Calculated properties

1. trigonal SrPtIrO₆ [P312]: r²SCAN conduction-band effective mass parallel to the ab plane 4.8 m₀